First-principles data

| formula | space group | functional | result |
|---|---|---|---|
| CaPd₃B | Pm-3m | HISS | unit cell volume (5 atoms) 77.86 Å³ |
| Cu2HgSiTe4 | Fmm2 | DFT-LDA | unit cell volume (Z = 4) 865.0 Å³; volume per atom 27.03 Å³ |
| Mg₅STe₄ | I-4 | DFT (PBEsol) | unit cell volume 616.6 Å³; number of formula units Z 2 |
| Na₂₁CaZr₁₂O₃₅(NO₂) | Cm | HSE06 hybrid DFT | cell volume V 1835 Å³; number of formula units Z 2 |
| Li3TaS4 | P-43m | HSE06 hybrid DFT | unit-cell volume (Z = 1) 225.3 Å³; volume per atom 28.16 Å³ |
| B-tantalum pentoxide | - | PET-OMat-S (machine-learned potential) | cell volume V 346.7 Å³; number of atoms in the cell 28 |
| RhNiAl₂ | Fm-3m | DFT (PBEsol) | volume of the unit cell 201.2 Å³; number of atoms in the cell 16 |
| AgBiPI | R3m | PET-OMat-S (machine-learned potential) | unit-cell volume (hexagonal axes, Z = 3) 329.2 Å³ |
| Ga₄PAs₂Sb | Cm | GFN1-xTB (tight binding) | unit cell volume 396.2 Å³; number of formula units Z 2 |
| MgBe₂S₃ | Cc | optB86b-vdW | unit cell volume (24 atoms) 404.4 Å³; volume per atom 16.85 Å³ |
| Ba₂Cu₂Cd₂O₅ | C2/m | SevenNet-0 (machine-learned potential) | cell volume V 352.7 Å³; number of atoms in the cell 22 |
| ThUCd₆ | P-6m2 | DFT (PBE) | conventional cell volume (Z = 1) 199.9 Å³; volume per atom 24.99 Å³ |